Calculated properties

We ran DFT-HSE06 on triclinic C₂₆H₂₀N₂S₆ [No. 2] and found that its theoretical least direct gap is 1.07 eV and its theoretical band gap with spin-orbit coupling is 1.07 eV.
We ran r²SCAN+rVV10 on Fr3Ag2Br7 [I4/mmm] and found that its mean Bader charge (Fr) is 0.86 e, its mean Bader charge (Ag) is 0.65 e and its mean Bader charge (Br) is -0.55 e.